Simulation summary

InB7P8 (space group Pmm2)
functional: r2SCAN+D3(BJ)
unit cell volume (16 atoms): 274.4 Å³

MoSbS4 (space group P1)
functional: r2SCAN+rVV10
unit cell volume: 1673 Å³
number of atoms in the cell: 72
volume per atom: 23.23 Å³

Ca4NSbBr2 (space group I-4m2)
functional: PBE+D3
unit cell volume: 426.8 Å³
number of formula units Z: 2

SnPb2S3 (space group I4/mmm)
functional: LDA
unit cell volume (12 atoms): 297.4 Å³

PbTaZr2LuC3 (space group R-3m)
functional: r2SCAN
volume of the unit cell (hexagonal axes): 744.5 Å³
number of formula units Z: 6
volume per atom: 15.51 Å³

Nb3Ta2P5 (space group R-3m)
functional: PBE
unit-cell volume (hexagonal axes, 30 atoms): 487.8 Å³

Ca2S3O3 (space group C2)
functional: BEEF-vdW
unit cell volume: 291.8 Å³
number of atoms in the cell: 16

Be2MgN2 (space group P6_3/mmc)
functional: r2SCAN
volume of the conventional unit cell: 76.80 Å³
number of atoms in the cell: 10